Q: What does r²SCAN+rVV10 give for cubic lead selenide (110) with a zircon-type hafnium silicate (100) overlayer?
A: The interfacial work of separation is 0.97 J/m2, the smallest cross-interface atomic separation is 2.33 Å and the interface dipole is 0.66 eV.